DFT results

BaLa8CoSi6O26 (P1)
functional: r²SCAN+U shifted to the HSE06 gap
long-wavelength index of refraction: 1.85
ε_∞: 3.42
real part of the complex refractive index at 589 nm: 1.87
optical birefringence (λ → ∞): 0.016
birefringence at 589 nm: 0.017
Abbe number (ν_d): 51

PtCuPS2 (Cmc2_1, #36), free holes
functional: r²SCAN + spin-orbit coupling
remark: The undoped crystal's own electrons and holes change the coefficient by 10 μV/K or more up to 10¹⁹ per cm³ at 300 K, up to 10¹⁹ at 600 K and up to 10²⁰ at 900 K, and the second set's often at heavier doping and lower temperature too. Those values, of which some even have their sign reversed, hang on the gap, and on giving electrons and holes the same relaxation time. r2SCAN usually makes a gap too narrow. HSE06 gives these bands a gap of 0.71 eV
Seebeck coefficient at 300 K and a carrier concentration of 1e+18 cm⁻³: 81 μV K⁻¹
Seebeck coefficient at 300 K and a carrier concentration of 1e+19 cm⁻³: 212 μV K⁻¹
Seebeck coefficient at 300 K and a carrier concentration of 1e+20 cm⁻³: 75 μV K⁻¹
Seebeck coefficient at 300 K and a carrier concentration of 1e+21 cm⁻³: 31 μV K⁻¹

Au4SiBi (Cmcm)
functional: r²SCAN
mean net atomic charge of Au from Bader analysis: -0.45 e
mean net atomic charge of Si from Bader analysis: 1.04 e
mean net atomic charge of Bi from Bader analysis: 0.76 e

GaRuMoLi (F-43m, #216), calculated at 300 K
functional: r²SCAN
50% thermal conductivity accumulation frequency at 100 nm grain size: 112 cm⁻¹
90% thermal conductivity accumulation frequency at 100 nm grain size: 199 cm⁻¹

HfSc4N4 (R-3m, #166)
functional: r²SCAN
specific surface energy of the easiest face in its most favourable termination: 1.61 J/m²
WF of the most easily formed facet in its most stable termination: 4.52 eV

VTiKCl6 (C2/c, #15)
functional: r²SCAN+U+rVV10
electron mass in a direction 10° away from the perpendicular to the b–c plane: 20 m₀

Sn3Ti2C5 (R3m, #160)
functional: PBEsol
remark: doubtful
c-axis lattice thermal conductivity at 300 K: 19.48 W/m-K

PtCu2Ni3 (C2/m, #12)
functional: HSE06
remark: doubtful
volume per atom: 13 A^3/atom

bloedite (Na2Mg(SO4)2·4H2O)
functional: r²SCAN
distance to the convex hull: 0.0 meV/atom
cohesive energy E_c: 4.08 eV per atom
density ρ: 2.27 g/cm^3
experimental value: density 2.25 g/cm³ (bloedite)

Ba5InGa2 (I4/mcm)
functional: r²SCAN
average atomic basin volume of barium from Bader analysis: 37.1 Å^3
average atomic basin volume of indium from Bader analysis: 69.5 Å^3
average atomic basin volume of gallium from Bader analysis: 42.5 Å^3

HgC4N2H4Br2 (Imma, #74)
functional: r²SCAN+rVV10
mercury 5d occupation number per atom: 10
band center ε_5d − E_VBM of occupied Hg states: -5.61 eV
carbon 2p occupation number per atom: 2.5
band center ε_2p − E_VBM of occupied C states: -5.42 eV
nitrogen 2p occupation number per atom: 2.9
band center ε_2p − E_VBM of occupied N states: -4.84 eV

Au2AgPS4 (I222, #23)
functional: r²SCAN+rVV10
band center ε_3p − E_VBM of occupied S states: -3.86 eV